First-principles data

1. PdCo2RuGe2 (P-6m2): DFT (PBE) unit cell volume (Z = 1) 80.78 Å³
2. Ti (Im-3m): AM05 unit cell volume (2 atoms) 33.07 Å³
3. Cr2S2IBr (Pmm2): r2SCAN+rVV10 unit cell volume (6 atoms) 143.5 Å³
4. NaHS (I4mm): DFT (PBEsol) unit cell volume (Z = 2) 112.2 Å³
5. BiRuTi2O6 (R3): SevenNet-l3i5 (machine-learned potential) unit cell volume (hexagonal axes) 350.0 Å³, number of atoms in the cell 30
6. W2Mo (I4/mmm): r2SCAN meta-GGA unit cell volume (6 atoms) 95.28 Å³
7. Ga2Sc2Se3Te3 (P2/m): HSE06+D3(BJ) unit cell volume 249.9 Å³, number of formula units Z 1
8. Hf3Ru2Ga (P4/mmm): HSE06 hybrid DFT unit cell volume (6 atoms) 104.1 Å³
9. Sr2ZnN2 (I4/mmm): DFT-LDA unit cell volume (Z = 2) 179.2 Å³
10. CaLa2O4 (Fd-3m): HSE06 hybrid DFT unit cell volume 1040 Å³, number of atoms in the cell 56, volume per atom 18.57 Å³
11. Si5CGe4 (R3m): DFT (PBE) unit cell volume (hexagonal axes) 591.2 Å³, number of atoms in the cell 30
12. MgLa4HgSe8 (I-4): DFT (PBE) unit cell volume 747.1 Å³, number of formula units Z 2
13. FeCo5 (Cmmm): PET-OMat-S (machine-learned potential) unit cell volume 132.2 Å³, number of formula units Z 2
14. BaSrHfTiO6 (F-43m): CHGNet 0.3.0 (machine-learned potential) unit cell volume 543.9 Å³, number of formula units Z 4
15. TiW3P4 (Pm): r2SCAN meta-GGA unit cell volume (Z = 1) 118.2 Å³, volume per atom 14.77 Å³
16. LaCo2SiAs (I4mm): HSE06 hybrid DFT (remark: doubtful: the cell isn't fully relaxed) unit cell volume (Z = 2) 165.6 Å³
17. NiGaF7 (P21/c): r2SCAN+rVV10 unit cell volume (Z = 4) 391.7 Å³
18. ilmenite-type CuVO3 (R-3): r2SCAN+rVV10 unit cell volume (hexagonal axes, Z = 6) 292.5 Å³
19. SnTi3N4Cl4 (Cmm2): PET-OMat-S+D3(BJ) (machine-learned potential) unit cell volume (Z = 2) 413.4 Å³, volume per atom 17.23 Å³
20. ordered In4Se1.25S1.75 (Pm): DFT-LDA unit cell volume 693.4 Å³, number of atoms in the cell 28, volume per atom 24.77 Å³
21. Mg8TiHg5Zn2 (Pmm2): r2SCAN meta-GGA unit cell volume 312.5 Å³, number of atoms in the cell 16
22. Cs2NaAlF6 (Fm-3m): r2SCAN+D3(BJ) unit cell volume 625.5 Å³, number of formula units Z 4, volume per atom 15.64 Å³
23. GaSbO4 (C2/m): PET-OMat-S (machine-learned potential) unit cell volume (Z = 4) 310.6 Å³, volume per atom 12.94 Å³
24. Ta3WO6 (R3): DFT-LDA unit cell volume (hexagonal axes) 324.8 Å³, number of atoms in the cell 30, volume per atom 10.83 Å³